r2SCAN+rVV10 gives C6H5NO7PbS (P-1) a V$_{zz}$(S) of 2.12 ×10²¹ V/m², an asymmetry parameter η of the S EFG tensor of 0.97, an absolute value of the nuclear quadrupole coupling constant of sulfur of 3.56 MHz and a maximum sulfur nuclear quadrupole resonance (NQR) frequency of 2.04 MHz.
r2SCAN+rVV10 gives amorphous 38.6Nb$_2$O$_5$–12.9Ta$_2$O$_5$–18.2TiO$_2$–30.3TeO$_2$ (mol%) (remark: a learned potential made the glass; this method failed its lab check; its conductivities tend to be low) a 600 K thermal conductivity by the Allen-Feldman (AF) method of 0.832 W m-1 K-1.
r2SCAN predicts that TeSe$_2$O$_6$ (P2$_1$/c) has a d$_{NN}$(Se–O) of 1.71 angstrom and a d$_{NN}$(Te–O) of 2.15 angstrom.
SevenNet-l3i5 (machine-learned potential) predicts that TiIrGeSi (Cmmm) has a minimum optical phonon frequency ω$_{min}$ at the Γ point (imaginary modes negative) of 23.73 cm-1.